First-principles data

Task: estimate the rev-vdW-DF2 result for AsNaSe2 (Cc, #9).
Answer: volume of the unit cell (Z = 4) 415.5 Å³

Task: estimate the PET-OMat-S (machine-learned potential) result for Bi2Ga3In4P5 (R3m, #160).
Answer: volume of the unit cell (hexagonal axes, Z = 3) 934.0 Å³